Crystal, Symmetry, Theory, Unit cell volume [Å³], Number of formula units Z, Volume per atom [Å³]
MgSiAsP, I2₁2₁2₁, DFT-r2SCAN, 353.1, 4, 22.07